r2SCAN+rVV10 gives wurtz-kesterite Li<sub>2</sub>S<sub>4</sub>SnZn (remark: no self-trapped carrier was found) a self-trapped hole (STH) binding energy of 0.00 eV.